First-principles data

## tetragonal CoFeAcSi2 (I-4m2)
DFT-r2SCAN results
atomic volume: 17.9 A^3/atom

## tetragonal Al2Cu2Zr (P4/nmm)
DFT-r2SCAN results
atomic volume: 15.5 A^3/atom

## rhombohedral Mn17Y2C3 (R3)
DFT-r2SCAN results
atomic volume: 13.9 A^3/atom